Crystal & Symmetry & Theory & Remark & Result \\
\hline
kosmochlor (NaCrSi$_{2}$O$_{6}$) & - & PBE+D3 & - & volume of the unit cell 422.8 Å³; number of atoms in the cell 40 \\
rhombohedral CaZrF$_{6}$ & R$\bar{3}$, no. 148 & LDA & doubtful: the cells may differ in a second way, such as a distortion that only some of them made, so their differences needn't come from the stated change & unit cell volume (hexagonal axes) 417.5 Å³; number of atoms in the cell 24 \\
monoclinic Pt$_{2}$GeSi & P2$_{1}$, no. 4 & PET-OMat-S (machine-learned potential) & - & unit cell volume 133.7 Å³; number of formula units Z 2 \\
Nb2ReS8W & Pmm2, No. 25 & r2SCAN+D3(BJ) & - & cell volume (12 atoms) 220.7 Å³; volume per atom 18.39 Å³ \\
tetragonal WCo$_{4}$Ni$_{3}$ & P$\bar{4}$m2, no. 115 & PBEsol & - & unit cell volume 87.22 Å³; number of atoms in the cell 8 \\
delta-NiIn & - & PBE & - & unit-cell volume 31.39 Å³; number of formula units Z 1 \\
tetragonal NdAgAs$_{2}$ & P4/nmm, no. 129 & r2SCAN & - & unit cell volume 173.7 Å³; number of formula units Z 2; volume per atom 21.71 Å³ \\
monoclinic In$_{2}$AlP$_{3}$ & Cm, no. 8 & PBEsol & - & volume of the unit cell 566.6 Å³; number of formula units Z 4; volume per atom 23.61 Å³ \\
Dy3Hg2CdSn2 & Cmcm & r2SCAN & - & conventional cell volume (32 atoms) 792.6 Å³; volume per atom 24.77 Å³ \\
AlScZr2 & P4mm & r2SCAN & - & conventional cell volume (Z = 1) 86.26 Å³ \\
MoSi2O7 & C2 & r2SCAN & - & cell volume 313.6 Å³; number of formula units Z 2 \\
triclinic C$_{10}$H$_{9}$N$_{3}$ & P$\bar{1}$, no. 2 & rVV10 & - & unit cell volume 428.2 Å³; number of formula units Z 2 \\